Compound & Space group & Theory & Result \\
\hline
Cu5Ga9Se16 & P-4m2 & r2SCAN meta-GGA & unit-cell volume 682.8 Å³; number of atoms in the cell 30 \\
AlB2N2P & Imm2 & MS-PBEl & unit-cell volume 108.7 Å³; number of formula units Z 2 \\
Rb2Cd2SnTe4 & C2/m & PET-MAD-S 1.6 (machine-learned potential) & unit-cell volume (Z = 2) 660.0 Å³; volume per atom 36.67 Å³ \\
Rb5YbO4 & Pmmn & r2SCAN meta-GGA & unit-cell volume (20 atoms) 493.0 Å³; volume per atom 24.65 Å³ \\
L10 PtPd & P4/mmm & DFT-LDA & unit-cell volume (2 atoms) 28.82 Å³; volume per atom 14.41 Å³ \\
ZrWMo & Imma & GGA-PBEsol & unit-cell volume (Z = 4) 215.9 Å³ \\
rutile nickel fluoride & P4_2/mnm & GGA-PBEsol & unit-cell volume (Z = 2) 65.27 Å³; volume per atom 10.88 Å³ \\
MgCd2ZnS4 & Pc & r2SCAN meta-GGA & unit-cell volume 369.3 Å³; number of formula units Z 2 \\
In3GaAl3P7 & R3m & GGA-PBEsol & unit-cell volume (hexagonal axes) 943.0 Å³; number of atoms in the cell 42; volume per atom 22.45 Å³ \\
Au2In2Sb & P3m1 & r2SCAN meta-GGA & unit-cell volume 122.6 Å³; number of formula units Z 1 \\
TiTaRu2 & P4/mmm & r2SCAN meta-GGA & unit-cell volume (4 atoms) 60.33 Å³ \\
CdZnP4 & F222 & vdW-DF-cx & unit-cell volume 489.8 Å³; number of formula units Z 4 \\
rock salt potassium chloride & - & vdW-DF2 & unit-cell volume 255.6 Å³; number of formula units Z 4 \\
ZrNiAuAl & P-3m1 & r2SCAN meta-GGA & unit-cell volume (8 atoms) 132.0 Å³ \\
tin ditelluride (SnTe2) & Pa-3 & r2SCAN meta-GGA & unit-cell volume 439.7 Å³; number of atoms in the cell 12 \\
NbMoC2 & P6_3/mmc & GGA-PBE & unit-cell volume 86.24 Å³; number of atoms in the cell 8; volume per atom 10.78 Å³ \\